DD-RSH-CAM run on Ag2InGaTe4 in I-4, substitutional vanadium on the Ga site finished: transition level below conduction band (0/-1) = 0.77 eV
DFT (r2SCAN) run on Pd5CuAg4 in P4/mmm finished: reflectance (450 nm) = 50 %, reflectance (550 nm) = 56 %, reflectance (633 nm) = 60 %, reflectance (650 nm) = 61 %